Calculated properties

At the DFT (r2SCAN) level, WCaN3 (space group C2/m, No. 12) shows a tungsten 5d occupation number per atom of 3.6, a DOS-weighted average of E − E_VBM over occupied W 5d states of -4.67 eV, a nitrogen 2p occupation number per atom of 4.1 and a DOS-weighted average of E − E_VBM over occupied N 2p states of -3.97 eV. According to r2SCAN+rVV10, PbAgTl2Br6 (space group P21/c, No. 14) has a thallium 6s occupation number per atom of 2.0, a thallium 6s band centre (filled states only, Fermi level at zero) of -3.72 eV, a thallium 6p occupation number per atom of 0.8, a silver 4d occupation number per atom of 9.7, a silver 4d band centre (filled states only, Fermi level at zero) of -3.06 eV and a lead 6s occupation number per atom of 1.8. According to DFT (r2SCAN), Ga5IrY3 (space group P-62m, No. 189) has an yttrium 4d occupation number per atom of 2.0, an yttrium 4d band centre (filled states only, Fermi level at zero) of -2.24 eV, an iridium 5d occupation number per atom of 8.0, an iridium 5d band centre (filled states only, Fermi level at zero) of -2.52 eV, a gallium 4s occupation number per atom of 1.0 and a gallium 4s band centre (filled states only, Fermi level at zero) of -6.58 eV. At the r2SCAN+rVV10 level, Mg3Tl4Cl10 (space group I4/mmm, No. 139) shows a thallium 6s occupation number per atom of 2.0, a DOS-weighted average of E − E_VBM over occupied Tl 6s states of -2.68 eV, a thallium 6p occupation number per atom of 0.7, a chlorine 3p occupation number per atom of 5.6 and a DOS-weighted average of E − E_VBM over occupied Cl 3p states of -1.63 eV. According to DFT (r2SCAN), GaY4SbN (space group Cmcm, No. 63) has an yttrium 4d occupation number per atom of 1.9, an yttrium 4d band centre (filled states only, Fermi level at zero) of -2.60 eV, a gallium 4s occupation number per atom of 1.2, a gallium 4s band centre (filled states only, Fermi level at zero) of -6.29 eV, a gallium 4p occupation number per atom of 2.7 and a gallium 4p band centre (filled states only, Fermi level at zero) of -1.51 eV. According to DFT (r2SCAN), Ga2CuMg3Gd3 (space group P-62m, No. 189) has a gadolinium 5d occupation number per atom of 2.3, a gadolinium 5d band centre (filled states only, Fermi level at zero) of -1.51 eV, a gadolinium 4f occupation number per atom of 7.0, a gadolinium 4f band centre (filled states only, Fermi level at zero) of -5.30 eV, a copper 3d occupation number per atom of 9.8 and a copper 3d band centre (filled states only, Fermi level at zero) of -3.00 eV. According to r2SCAN+rVV10, Ba2GdAlSe5 (space group P-1) has a selenium 4p occupation number per atom of 5.0 and a DOS-weighted average of E − E_VBM over occupied Se 4p states of -1.60 eV. According to r2SCAN+U, FeMg2O4 (space group Fd-3m, No. 227) has an iron 3d occupation number per atom of 5.6, an iron 3d band centre (filled states only, Fermi level at zero) of -5.13 eV, an oxygen 2p occupation number per atom of 5.2 and an oxygen 2p band centre (filled states only, Fermi level at zero) of -2.19 eV. At the DFT (r2SCAN) level, CeLiOTe (space group P4/nmm, No. 129) shows a cerium 5d occupation number per atom of 1.3, a DOS-weighted average of E − E_VBM over occupied Ce 5d states of -4.64 eV, a cerium 4f occupation number per atom of 1.2, a DOS-weighted average of E − E_VBM over occupied Ce 4f states of -0.40 eV, an oxygen 2p occupation number per atom of 4.7 and a DOS-weighted average of E − E_VBM over occupied O 2p states of -4.61 eV. According to DFT (r2SCAN), Na6(AsF6)F6 (space group P-1) has an arsenic 4s occupation number per atom of 0.6, a DOS-weighted average of E − E_VBM over occupied As 4s states of -10.69 eV, an arsenic 4p occupation number per atom of 0.9, a DOS-weighted average of E − E_VBM over occupied As 4p states of -6.89 eV, a fluorine 2p occupation number per atom of 5.6 and a DOS-weighted average of E − E_VBM over occupied F 2p states of -2.48 eV. According to DFT (r2SCAN), Ca2NiAu3Ga4 (space group P-4m2) has a gallium 4p occupation number per atom of 2.6 and a gallium 4p band centre (filled states only, Fermi level at zero) of -3.15 eV. At the DFT (r2SCAN) level, Zn2CuSc3 (space group P4/mmm, No. 123) shows a scandium 3d occupation number per atom of 2.1, a scandium 3d band centre (filled states only, Fermi level at zero) of -1.68 eV, a copper 3d occupation number per atom of 9.7, a copper 3d band centre (filled states only, Fermi level at zero) of -3.35 eV, a zinc 3d occupation number per atom of 9.9 and a zinc 3d band centre (filled states only, Fermi level at zero) of -7.24 eV. At the r2SCAN+rVV10 level, C9H21Cl2N3OPt (space group P-1, No. 2) shows a carbon 2p occupation number per atom of 2.9, a DOS-weighted average of E − E_VBM over occupied C 2p states of -5.48 eV, an oxygen 2p occupation number per atom of 4.7, a DOS-weighted average of E − E_VBM over occupied O 2p states of -3.61 eV, a chlorine 3p occupation number per atom of 5.5 and a DOS-weighted average of E − E_VBM over occupied Cl 3p states of -2.64 eV. According to DFT (r2SCAN), VFe2S4 (space group P-1, No. 2) has an iron 3d occupation number per atom of 6.2, an iron 3d band centre (filled states only, Fermi level at zero) of -4.07 eV, a vanadium 3d occupation number per atom of 3.7, a vanadium 3d band centre (filled states only, Fermi level at zero) of -2.09 eV, a sulfur 3p occupation number per atom of 4.8 and a sulfur 3p band centre (filled states only, Fermi level at zero) of -3.84 eV. At the r2SCAN+rVV10 level, OsSe2Br12 (space group C2/m, No. 12) shows an osmium 5d occupation number per atom of 6.3, a DOS-weighted average of E − E_VBM over occupied Os 5d states of -3.24 eV, a selenium 4p occupation number per atom of 3.2, a bromine 4p occupation number per atom of 5.2 and a DOS-weighted average of E − E_VBM over occupied Br 4p states of -2.74 eV. At the DFT (r2SCAN) level, GaIn5Ag6 (space group Immm, No. 71) shows a silver 4d occupation number per atom of 9.8, a silver 4d band centre (filled states only, Fermi level at zero) of -5.18 eV, an indium 5s occupation number per atom of 1.2, an indium 5s band centre (filled states only, Fermi level at zero) of -5.65 eV, an indium 5p occupation number per atom of 2.3 and an indium 5p band centre (filled states only, Fermi level at zero) of -3.66 eV.